Calculated properties

Ca2Al3Ge (space group Cm) | r²SCAN, for the best-conducting or the mean polarisation (remark: above a zero of ε1 at 0.83 eV that is too damped to count) | energy of the lowest-lying plasmon mode for the most conducting or the mean polarization 13.50 eV
NiV11O18 (space group P1) | r²SCAN, for the best-conducting or the mean polarisation (remark: above a zero of ε1 at 1.57 eV that is too damped to count) | energy of the lowest-lying plasmon mode for the most conducting or the mean polarization 11.44 eV